Calculated properties

compound & symmetry & method & result \\
\hline
Pd8Sb2As & No. 12 & DFT (r2SCAN) & R at λ = 450 nm 45 %; R at λ = 550 nm 51 %; R at λ = 633 nm 56 %; R at λ = 650 nm 57 % \\
ZrGaAl2 & No. 139 & hybrid DFT (HSE06) & volume 17 Å^3/atom \\
HgSn4Se8 & No. 166 & r²SCAN+rVV10 & minimum Sn–Se interatomic distance 2.74 Å; minimum Hg–Se interatomic distance 2.82 Å \\
Ta3Nb4Co6 & R-3m & DFT (r2SCAN) & electric field gradient (EFG) V_zz at cobalt nuclei 1.65 ×10²¹ V/m²; EFG asymmetry (Co) 0.67; magnitude of the Co quadrupole coupling constant 16.8 MHz; highest pure quadrupole resonance frequency of cobalt 3.43 MHz \\